formula & symmetry & case & method & lowest optical phonon at the zone centre (negative if imaginary) [cm⁻¹] \\
\hline
Pt3Cd & Pm-3m & on the lattice of Pt3In & AM05 & 115.2 \\